marcasite-type RuN2 / HSE12s / cell volume (Z = 2): 52.63 Å³
Ga4AlP5 [Imm2] / PBEsol / unit-cell volume: 403.8 Å³ / number of formula units Z: 2
SnSiGe2 [P31m] / PET-OMat-S (machine-learned potential) / unit-cell volume: 311.4 Å³ / number of formula units Z: 3 / volume per atom: 25.95 Å³
Sn3PbSe4 [Pm-3m] / LDA / volume of the conventional unit cell (8 atoms): 207.3 Å³
La5Rh3 [P4/ncc, No. 130] / r2SCAN / volume of the unit cell (32 atoms): 866.6 Å³
TaW [Cmme, No. 67] / PET-OMAD-S (machine-learned potential) / volume of the unit cell: 132.8 Å³ / number of formula units Z: 4 / volume per atom: 16.60 Å³
TiInB [Cm, No. 8] / r2SCAN / unit cell volume: 359.0 Å³ / number of formula units Z: 8 / volume per atom: 14.96 Å³
Mg2ZrTiIr2Zn2 [P-4m2, No. 115] / r²SCAN+SOC / unit cell volume (8 atoms): 127.7 Å³
rock-salt ZnO [Fm-3m] / PW91 / cell volume (8 atoms): 80.86 Å³
Na2CuN [P4/mmm, No. 123] / PBEsol / unit cell volume (4 atoms): 83.75 Å³
AuGaSe2 [P42/m, No. 84] / PBEsol / cell volume V: 233.3 Å³ / number of atoms in the cell: 8
Cr2Zr2SiO12 [Pbcn, No. 60] / BEEF-vdW / cell volume V (Z = 4): 1156 Å³
Sc2NbSi2 [P4/mbm, No. 127] / r²SCAN+SOC / unit cell volume (10 atoms): 179.5 Å³
ZnPdPtSi2 [C2, No. 5] / r2SCAN / unit cell volume: 160.3 Å³ / number of atoms in the cell: 10
KAlSbH [R3m, No. 160] / WC / unit cell volume (hexagonal axes, Z = 3): 308.2 Å³
AuGaSSe [I212121, No. 24] / SevenNet-0 (machine-learned potential) (remark: doubtful: it relaxed to a cell whose proportions differ from the given one's by over 8%) / unit cell volume: 371.5 Å³ / number of formula units Z: 4
In5N2As3 [R3m] / PET-OMat-S (machine-learned potential) / cell volume V (hexagonal axes, 30 atoms): 712.4 Å³
KSnP [P63mc, No. 186] / r2SCAN / unit cell volume (Z = 2): 179.3 Å³
ilmenite-type MgSnO3 / PET-MAD-S 1.6 (machine-learned potential) / volume of the conventional unit cell (hexagonal axes): 338.9 Å³ / number of atoms in the cell: 30 / volume per atom: 11.30 Å³
As5P3O12 [P1, No. 1] / PBE+D3(BJ) / unit cell volume: 299.8 Å³ / number of atoms in the cell: 20
Co4As3PSeS3 [R3, No. 146] / PBE0-1/3 / volume of the conventional unit cell (hexagonal axes): 512.8 Å³ / number of formula units Z: 3
ZrO2 [P42/nmc, No. 137] / PBEsol / unit cell volume (6 atoms): 66.06 Å³ / volume per atom: 11.01 Å³
Ba2PdAg3Ga4 [P-4m2, No. 115] / r²SCAN+SOC / volume of the unit cell (10 atoms): 229.3 Å³
Sc2NiTl [P4/mmm] / LDA / volume of the unit cell: 71.90 Å³ / number of formula units Z: 1
Sr3Cd2Sb2F4 [I4/mmm] / r²SCAN+rVV10 / unit cell volume: 468.4 Å³ / number of atoms in the cell: 22
InGa3P2Bi2 [Pm, No. 6] / PBEsol / cell volume V: 211.6 Å³ / number of formula units Z: 1
Cs3Rb3Au4I2 [C2/m, No. 12] / HSE06 / unit cell volume (24 atoms): 1230 Å³
HfSiTe [P4/nmm, No. 129] / r²SCAN+rVV10 / cell volume: 132.9 Å³ / number of atoms in the cell: 6 / volume per atom: 22.15 Å³
CsCl-type LaMg / SCAN / cell volume V: 62.28 Å³ / number of formula units Z: 1 / volume per atom: 31.14 Å³
CdAlInTe4 [I-4, No. 82] / PBE / volume of the unit cell: 493.0 Å³ / number of formula units Z: 2
ScAsSe [P4/nmm] / r2SCAN / volume of the conventional unit cell (Z = 2): 117.5 Å³
HfNbCrN3 [C2/m, No. 12] / PBEsol (remark: not the ground state) / unit cell volume: 246.2 Å³ / number of formula units Z: 4 / volume per atom: 10.26 Å³